Calculated properties

We ran G₀W₀@r2SCAN on tetragonal Ag2MgSiTe4 in I-42m and found that its complexity factor of the electrons by G0W0 is 0.9, its electron mass by G0W0, in the lightest direction is 0.17 mₑ, its electron mass by G0W0, in the heaviest direction is 0.18 mₑ, its assured complexity factor of the electrons by G0W0 is 0.9 and its assured density-of-states mass of the electrons by G0W0 is 0.16 mₑ.